DFT results

Crystal; Symmetry; System; Functional; Remark; Result
Cu₃InC; Pm3̄m; same cell size and shape as Ni₃InC; HSE06; -; minimum optical phonon frequency ω_min at the Γ point (imaginary modes negative) 104.5 cm^-1
CsIF6; R-3; -2% biaxial strain in the (10-10) plane; PBEsol; -; "minimum optical phonon frequency ω_min at the Γ point (imaginary modes negative) 16.42 cm^-1; average electronic part of the relative permittivity 2.399; direction-averaged n(0) 1.549"
MgCu₂Se₂; P3̄m1; -; SevenNet-0 (machine-learned potential); -; minimum optical phonon frequency ω_min at the Γ point (imaginary modes negative) 72.31 cm^-1
FrInS₂; C2/c; -; PET-MAD-S 1.6+D3(BJ) (machine-learned potential); -; minimum optical phonon frequency ω_min at the Γ point (imaginary modes negative) 20.35 cm^-1
KSbS₂; P3̄m1; -; PET-OMAD-S+D3(BJ) (machine-learned potential); -; minimum optical phonon frequency ω_min at the Γ point (imaginary modes negative) 60.87 cm^-1
LiScAlBiO₆; R3; uniaxial [11̄00] strain of +3%; PBEsol; -; minimum optical phonon frequency ω_min at the Γ point (imaginary modes negative) 164.8 cm^-1
TaPd₅; Cmmm; biaxial ε_∥ = +1.6%, (010) plane; HSE06; -; minimum optical phonon frequency ω_min at the Γ point (imaginary modes negative) 80.78 cm^-1
ZrPd3Au2; Cmmm; +2% biaxial strain in the (001) plane; MACE-MPA-0 (machine-learned potential); -; minimum optical phonon frequency ω_min at the Γ point (imaginary modes negative) 67.06 cm^-1
PdO₂; P3̄m1; -; rVV10; doubtful: it relaxed to a cell whose proportions differ from the given one's by over 8%; minimum optical phonon frequency ω_min at the Γ point (imaginary modes negative) 460.1 cm^-1
MnRh₂Al₃; P4/mmm; same cell size and shape as MnCo₂Al₃; HSE06; doubtful; minimum optical phonon frequency ω_min at the Γ point (imaginary modes negative) 122.2 cm^-1
TaPt2SSe5; P3m1; at 2 GPa; r2SCAN+D3(BJ); -; minimum optical phonon frequency ω_min at the Γ point (imaginary modes negative) 27.16 cm^-1
HfRuNiAl; F-43m; -; PET-OMat-S (machine-learned potential); -; minimum optical phonon frequency ω_min at the Γ point (imaginary modes negative) 172.8 cm^-1
Ta₂Se; P4/nmm; uniaxial [110] strain of -2.4%; rVV10; -; minimum optical phonon frequency ω_min at the Γ point (imaginary modes negative) 41.98 cm^-1
Ti4ZnInO2; P-6m2; -2.4% biaxial strain in the (10-10) plane; PBEsol; -; minimum optical phonon frequency ω_min at the Γ point (imaginary modes negative) 79.95 cm^-1
CaRhNiPb₂; I4̄m2; -; SevenNet-l3i5 (machine-learned potential); doubtful: it relaxed to a cell whose proportions differ from the given one's by over 8%; minimum optical phonon frequency ω_min at the Γ point (imaginary modes negative) -37.44 cm^-1
SrAgSi; P6₃/mmc; -; optPBE-vdW; -; minimum optical phonon frequency ω_min at the Γ point (imaginary modes negative) 67.14 cm^-1
AgCuIn₂Te₄; I4̄; pressure: 3 GPa; PET-OMat-S+D3(BJ) (machine-learned potential); -; minimum optical phonon frequency ω_min at the Γ point (imaginary modes negative) 17.86 cm^-1
MgRh2NiC; P4/mmm; -1.6% biaxial strain in the (110) plane; HSE06; -; minimum optical phonon frequency ω_min at the Γ point (imaginary modes negative) 109.7 cm^-1
Ba₂CaS₃; Immm; same cell size and shape as Ba₂SrS₃; r2SCAN; -; "minimum optical phonon frequency ω_min at the Γ point (imaginary modes negative) 34.26 cm^-1; average electronic part of the relative permittivity 4.389; direction-averaged n(0) 2.095"
Pd₅Li; Cmmm; -; r2SCAN; -; minimum optical phonon frequency ω_min at the Γ point (imaginary modes negative) 113.8 cm^-1
EuCuGe₃; I4mm; -; MACE-MPA-0 (machine-learned potential); -; minimum optical phonon frequency ω_min at the Γ point (imaginary modes negative) 60.91 cm^-1
Ba₂Ga₃Si; P6/mmm; -3% (112̄0) biaxial strain, out-of-plane dimension fixed; PET-OMat-S (machine-learned potential); -; minimum optical phonon frequency ω_min at the Γ point (imaginary modes negative) 63.44 cm^-1
Pb₄CGe₃; P4̄m2; biaxial ε_∥ = +1.5%, (001) plane; HSE06; -; minimum optical phonon frequency ω_min at the Γ point (imaginary modes negative) 30.27 cm^-1
SnSeTe; P-3m1; on the lattice of TiSeTe; r2SCAN+rVV10; -; minimum optical phonon frequency ω_min at the Γ point (imaginary modes negative) 31.71 cm^-1